{"formula": "Sc2Ag3Au", "sg": "#99", "xc": "r²SCAN", "modulus of rigidity (G) [GPa]": 43.7, "E-modulus [GPa]": 115, "Poisson's ratio ν": 0.32, "mass density [g/cc]": 9.14, "bulk modulus under hydrostatic loading [GPa]": 105, "Ranganathan–Ostoja-Starzewski anisotropy index": 1.9}
{"formula": "TaN(11-20) [P-62m]/monoclinic ZrO2(110) Schottky contact", "xc": "r²SCAN+rVV10 with HSE06 band edges", "remark": "this method failed a lab check: a barrier's change between two metals on one substrate", "electron barrier height [eV]": 2.69, "hole barrier height [eV]": 2.51}